ZnGa<sub>2</sub>O<sub>4</sub> spinel, biaxially strained by +1% in the (001) plane; DFT-PBEsol; theoretical electronic band gap 2.41 eV
Ba<sub>2</sub>Mg<sub>3</sub>Zn (R-3m, no. 166); DFT (r2SCAN); EFG tensor eigenvalue V<sub>zz</sub> for Ba -2.43 ×10²¹ V/m²; Ba quadrupolar asymmetry parameter η<sub>Q</sub> 0.00; absolute value of the nuclear quadrupole coupling constant of barium 13.9 MHz; Ba NQR frequency ν<sub>NQR</sub> (highest line) 6.93 MHz; EFG tensor eigenvalue V<sub>zz</sub> for Mg 0.38 ×10²¹ V/m²; Mg quadrupolar asymmetry parameter η<sub>Q</sub> 0.41
SiTe<sub>2</sub> (I-42d, no. 122), p-type transport; HSE06 with spin–orbit coupling; peak τ-scaled power factor σS²/τ at 300 K under the constraint abs(S) ≥ 100 μV K⁻¹ 2.9 ×10¹⁰ W/(m K² s); peak τ-scaled power factor σS²/τ at 600 K under the constraint abs(S) ≥ 100 μV K⁻¹ 19 ×10¹⁰ W/(m K² s)
Ba8Sb3PI4 (R-3m); r2SCAN+rVV10; EFG tensor eigenvalue V<sub>zz</sub> for Sb 4.67 ×10²¹ V/m²; Sb quadrupolar asymmetry parameter η<sub>Q</sub> 0.46; absolute value of the nuclear quadrupole coupling constant of antimony 61.3 MHz; Sb NQR frequency ν<sub>NQR</sub> (highest line) 17.7 MHz; EFG tensor eigenvalue V<sub>zz</sub> for P 1.28 ×10²¹ V/m²; P quadrupolar asymmetry parameter η<sub>Q</sub> 0.00
a-O<sub>0.6</sub>Ga<sub>0.4</sub>, Ti substituting for Ga, averaged over sites; DFT (r2SCAN) (remark: the same calculation in HSE06 failed its lab check; a learned potential made the glass; only 3 of 6 sites gave a value); charge-state transition level (1+/0) referenced to the VBM 3.04 eV
SrYAu<sub>2</sub>Ga<sub>4</sub> (Amm2, no. 38); DFT (r2SCAN); Drude plasma energy ħΩ_p 3.60 eV; rms Fermi velocity ⟨v_F²⟩^(1/2) 6.58 ×10⁵ m/s; ρ<sub>0λ</sub> product 26.3 ×10⁻¹⁶ Ω m²; ω<sub>p</sub>,min 3.52 eV; max. plasma freq. 3.68 eV; ρλ product along the best axis 23.3 ×10⁻¹⁶ Ω m²
maslovite (BiPtTe), (110) surface; r2SCAN+rVV10; work function 4.83 eV
RbHg<sub>4</sub>P<sub>3</sub> (R-3m, no. 166); MACE-MPA-0 (machine-learned potential); cell volume per atom 27.2 Å³ per atom